{"compound": "α-quartz silicon dioxide", "system": "P at the Si position complexed with P at the Si position (P_Si–P_Si)", "method": "r2SCAN meta-GGA", "complex binding energy ((P_Si-P_Si)[2+] formed from P_Si[+] + P_Si[+], positive if bound) [eV]": -1.31}
{"compound": "4H-carborundum", "space_group": "P6_3mc, no. 186", "system": "P at the C position complexed with As at the Si position (P_C–As_Si)", "method": "HSE06 hybrid DFT", "remark": "As_Si–P_C(+2) can rearrange into a lower defect", "complex binding energy (E_F at the VBM, positive if bound) [eV]": -0.52, "complex binding energy (E_F at midgap, positive if bound) [eV]": -0.52}
{"compound": "alpha-aluminium oxide", "system": "Al vacancy complexed with F at the O position (V_Al–F_O)", "method": "HSE06 hybrid DFT", "remark": "the host may rearrange around F_O–v_Al(+2); the host may rearrange around v_Al(+1); v_Al can rearrange into a lower defect", "complex binding energy ((F_O-V_Al)[2+] formed from F_O[+] + V_Al[+], positive if bound) [eV]": 0.79}
{"compound": "monoclinic hafnium dioxide", "space_group": "P2_1/c, no. 14", "system": "Sr at the Hf position complexed with Ba at the Hf position (Sr_Hf–Ba_Hf)", "method": "HSE06 hybrid DFT", "complex binding energy (E_F at midgap, positive if bound) [eV]": -0.43, "complex binding energy (E_F at the CBM, positive if bound) [eV]": -0.43}
{"compound": "beta-Ga2O3", "space_group": "C2/m", "system": "In on Ga's site next to Zn on Ga's site", "method": "PBE0", "complex binding energy ((In_Ga-Zn_Ga)[+] formed from In_Ga[0] + Zn_Ga[+], positive if bound) [eV]": -0.06, "complex binding energy ((In_Ga-Zn_Ga)[0] formed from In_Ga[0] + Zn_Ga[0], positive if bound) [eV]": -0.03, "complex binding energy ((In_Ga-Zn_Ga)[−] formed from In_Ga[0] + Zn_Ga[−], positive if bound) [eV]": 0.01}